DFT results

Compound & Space group & Functional & Remark & Result \\
\hline
Co2RuSi & Fm-3m & DFT-PBE & doubtful & cell volume V (Z = 4) 192.4 Å³ \\
YTlSSe & P$\bar{6}$m2, no. 187 & DFT (LDA) & - & cell volume V 202.3 Å³; number of atoms in the cell 8 \\
lead hafnate & P4mm, no. 99 & DFT-r2SCAN & - & cell volume V 71.47 Å³; number of formula units Z 1 \\
Sr$_{2}$CuWSe$_{6}$ & Fm$\bar{3}$m, no. 225 & PET-OMAD-S (machine-learned potential) & - & cell volume V 958.4 Å³; number of atoms in the cell 40 \\
Ir2PdSi2 & P4/mbm & r²SCAN+rVV10 & - & cell volume V 135.7 Å³; number of formula units Z 2; volume per atom 13.57 Å³ \\
CuInAl & Fmmm, no. 69 & DFT-PBEsol & - & cell volume V (24 atoms) 405.2 Å³ \\
AlGa3N4 & P-43m & PET-MAD-S 1.6 (machine-learned potential) & - & cell volume V (8 atoms) 89.07 Å³ \\
PdCo & P3m1, no. 156 & PET-OMat-S (machine-learned potential) & - & cell volume V 53.16 Å³; number of atoms in the cell 4 \\
CaHf$_{6}$TiCo$_{6}$PtSb$_{7}$As & R3m, no. 160 & DFT-r2SCAN & - & cell volume V (hexagonal axes) 1326 Å³; number of atoms in the cell 69; volume per atom 19.22 Å³ \\
MnNiGa$_{2}$ & P4/mmm, no. 123 & MACE-MPA-0 (machine-learned potential) & doubtful: it relaxed to a cell whose proportions differ from the given one's by over 8% & cell volume V 52.60 Å³; number of formula units Z 1 \\
MgPb$_{3}$S$_{3}$Se & Amm2, no. 38 & DFT-r2SCAN & - & cell volume V 404.3 Å³; number of atoms in the cell 16; volume per atom 25.27 Å³ \\
CdHgSSe & P3m1, no. 156 & HISS & - & cell volume V 323.1 Å³; number of formula units Z 3; volume per atom 26.92 Å³ \\